Computed values

stishovite (silica) (space group P4_2/mnm)
functional: DFT-PBEsol
cell volume V: 47.62 Å³
number of formula units Z: 2

CoIr2Ba (space group R3m)
functional: HISS
remark: doubtful
cell volume V (hexagonal axes, 12 atoms): 278.8 Å³

NaCl-type lutetium bismuthide
functional: DFT-r2SCAN
cell volume V: 239.0 Å³
number of formula units Z: 4
volume per atom: 29.88 Å³

Sr2Si2S3O3 (space group Fmmm)
functional: DFT-PBEsol
cell volume V (Z = 4): 583.9 Å³
volume per atom: 14.60 Å³

HgCeNa2F8 (space group P4/nmm)
functional: DFT-r2SCAN
cell volume V: 329.3 Å³
number of formula units Z: 2

Ga3RuNi2Zr3 (space group P-62m)
functional: DFT-r2SCAN
cell volume V (Z = 1): 144.0 Å³

GaSr3Sb (space group C2/m)
functional: r2SCAN+rVV10
cell volume V: 720.8 Å³
number of atoms in the cell: 20

cubic perovskite BaNbO3 (space group Pm-3m)
functional: DFT-PBEsol
cell volume V (Z = 1): 67.50 Å³
volume per atom: 13.50 Å³

GeSi3O8 (space group P3)
functional: MACE-MPA-0 (machine-learned potential)
cell volume V (12 atoms): 201.0 Å³

ZrHfSbAs (space group P-3m1)
functional: DFT-r2SCAN
cell volume V (8 atoms): 176.2 Å³

Zn3HgS3Te (space group Cm)
functional: SevenNet-l3i5 (machine-learned potential)
cell volume V: 384.4 Å³
number of atoms in the cell: 16
volume per atom: 24.02 Å³

ZrTaC2 (space group P4/nmm)
functional: SevenNet-l3i5 (machine-learned potential)
cell volume V (Z = 2): 97.87 Å³